DFT results

RbPb2Cl5 in P2_1/c, monoclinic, structure relaxed with r2SCAN+rVV10 by an optimally tuned hybrid with spin-orbit coupling => theoretical Eg (direct) 5.26 eV; vs observed: band gap 4.83 eV (monoclinic)